Computed values

Within hybrid DFT (HSE06), Cu2CdSnTe3S [Cm, No. 8] is found to have a magnetic moment of 0.00 μB per formula unit. Within r2SCAN+D3, BiCdO2Br [I4mm, No. 107] is found to have a magnetic moment of 0.00 μB per formula unit. NaMnFeAs2 [Cmme, No. 67] was studied in DFT (r2SCAN) (remark: another spin order may be lower), where its magnetic moment equals 4.07 μB per formula unit. Within rev-vdW-DF2, FeNiCl6 [P-31m, No. 162] (remark: another spin order may be lower) is found to have a magnetic moment of 3.83 μB per formula unit. YCo2Zn [R3m, No. 160] was studied in hybrid DFT (HSE06) (remark: another spin order may be lower), where its magnetic moment equals 3.04 μB per formula unit. Ni15CuSb4 [P4/mmm, No. 123] was studied in DFT (r2SCAN), where its magnetic moment equals 1.25 μB per formula unit. Within DFT (r2SCAN), Ti3VCrMnC [F-43m, No. 216] is found to have a magnetic moment of 2.49 μB per formula unit. Within PBEsol+U, BaEu3O4 [Pm-3m, No. 221] (remark: another spin order may be lower) is found to have a magnetic moment of 21.00 μB per formula unit. Within DFT (r2SCAN), MgPdTe [F-43m] is found to have a magnetic moment of 0.00 μB per formula unit. Zn2BeSe3 [P3_1, No. 144] was studied in r2SCAN+rVV10, where its magnetic moment equals 0.00 μB per formula unit. Within r2SCAN+rVV10, Cs2NaRhF6 [P63mc] is found to have a magnetic moment of 0.00 μB per formula unit. MoFe5 [P-62m, No. 189] was studied in DFT-LDA, where its magnetic moment equals 0.00 μB per formula unit. Lu6Co6Ni16Al [R-3m, No. 166] was studied in DFT (r2SCAN), where its magnetic moment equals 12.99 μB per formula unit. FePt [P-6m2] was studied in PW91 (remark: another spin order may be lower), where its magnetic moment equals 3.20 μB per formula unit. SnCoVO4 [Imma, No. 74] was studied in DFT (r2SCAN), where its magnetic moment equals 0.06 μB per formula unit. Ba5AlRh2O11 [Pnma, No. 62] was studied in DFT (r2SCAN), where its magnetic moment equals 3.00 μB per formula unit. Within r2SCAN+D3, CeAl2 [Fd-3m] is found to have a magnetic moment of 1.06 μB per formula unit. ScTi2Al3 [Imma, No. 74] was studied in DFT (r2SCAN), where its magnetic moment equals 0.00 μB per formula unit. Ca2HgOsO6 [R3] was studied in DFT (r2SCAN), where its magnetic moment equals 0.00 μB per formula unit. Ca4Fe4O11 [Pm, No. 6] was studied in DFT (r2SCAN), where its magnetic moment equals 0.00 μB per formula unit. ScZrRu2 [Fm-3m, No. 225] was studied in DFT (r2SCAN), where its magnetic moment equals 0.00 μB per formula unit. Within hybrid DFT (HSE06), Cu3In3SiSe8 [P-4] is found to have a magnetic moment of 0.00 μB per formula unit. MgAu2Al [Fm-3m, No. 225] was studied in DFT (r2SCAN), where its magnetic moment equals 0.00 μB per formula unit. Within mBEEF, Sc2MnAlO6 [R3, No. 146] (remark: another spin order may be lower) is found to have a magnetic moment of 4.0 μB per formula unit. Ta2V3O12 [Pbcn, No. 60] was studied in DFT (r2SCAN) (remark: the magnetic order is undecided), where its magnetic moment equals 1.00 μB per formula unit. ZrRhIn [P-62m, No. 189] was studied in DFT (r2SCAN), where its magnetic moment equals 0.00 μB per formula unit. Within DFT (r2SCAN), Nb5Pd4As4 [I4/m, No. 87] is found to have a magnetic moment of 0.00 μB per formula unit. La4MnO7 [P6_3mc, No. 186] was studied in PBE+U, where its magnetic moment equals 0.00 μB per formula unit. Within DFT (r2SCAN), Ti4VN5 [P6_3/mmc, No. 194] is found to have a magnetic moment of 0.00 μB per formula unit. PtRe2Se2Te4 [P-6m2, No. 187] was studied in DFT (r2SCAN) (remark: another spin order may be lower), where its magnetic moment equals 1.83 μB per formula unit. Within DFT (r2SCAN), ZrGa [I4_1/amd, No. 141] is found to have a magnetic moment of 0.00 μB per formula unit. AsSBr [Ama2, No. 40] was studied in r2SCAN+D4, where its magnetic moment equals 0.00 μB per formula unit.